First-principles data

[DFT (PBEsol)] Mg2AgAu in P4/mmm, no. 123: mean linear thermal expansivity at 300 K = 19.67 ppm/K, macroscopic Grüneisen parameter at 300 K = 2.172, heat capacity at 300 K under constant pressure = 98.84 J/(mol K), S(298.15 K) = 154.60 J/(mol K)
[PET-OMAD-S (machine-learned potential)] ordered CuI0.5Br0.5 in P-4m2, no. 115: mean linear thermal expansivity at 300 K = 13.28 ppm/K, macroscopic Grüneisen parameter at 300 K = 1.220, heat capacity at 300 K under constant pressure = 49.20 J/(mol K), S(298.15 K) = 89.10 J/(mol K)
[PET-OMAD-S (machine-learned potential)] AlBN2 in P-4m2: mean linear thermal expansivity at 300 K = 3.268 ppm/K, macroscopic Grüneisen parameter at 300 K = 0.947, heat capacity at 300 K under constant pressure = 52.68 J/(mol K), S(298.15 K) = 30.792 J/(mol K)
[DFT (PBEsol)] LaZn in Pm-3m, no. 221, P = 4 GPa: mean linear thermal expansivity at 300 K = 6.592 ppm/K, macroscopic Grüneisen parameter at 300 K = 0.766, heat capacity at 300 K under constant pressure = 50.34 J/(mol K), S(298.15 K) = 92.82 J/(mol K)
[PET-OMAD-S (machine-learned potential)] half-Heusler ScPdSb: mean linear thermal expansivity at 300 K = 10.01 ppm/K, macroscopic Grüneisen parameter at 300 K = 1.611, heat capacity at 300 K under constant pressure = 72.06 J/(mol K), S(298.15 K) = 103.68 J/(mol K)
[DFT (PBEsol)] CsCl-type TiOs: mean linear thermal expansivity at 300 K = 5.551 ppm/K, macroscopic Grüneisen parameter at 300 K = 1.709, heat capacity at 300 K under constant pressure = 46.02 J/(mol K), S(298.15 K) = 55.02 J/(mol K)
[PET-OMAD-S (machine-learned potential)] In2SbAs in P-4m2: mean linear thermal expansivity at 300 K = 4.670 ppm/K, macroscopic Grüneisen parameter at 300 K = 0.506, heat capacity at 300 K under constant pressure = 96.24 J/(mol K), S(298.15 K) = 167.44 J/(mol K)
[DFT (LDA)] Cu in Fm-3m: mean linear thermal expansivity at 300 K = 13.23 ppm/K, macroscopic Grüneisen parameter at 300 K = 2.049, heat capacity at 300 K under constant pressure = 24.11 J/(mol K), S(298.15 K) = 30.72 J/(mol K) [measured: linear thermal expansion coefficient = 16.5 10⁻⁶/K (fcc, 298 K), Grüneisen parameter = 1.96 (fcc, 298 K, from expansion, compressibility and heat capacity), heat capacity = 24.5 J/(mol K) (solid), standard entropy = 33.15 J/(mol K) (298.15 K)]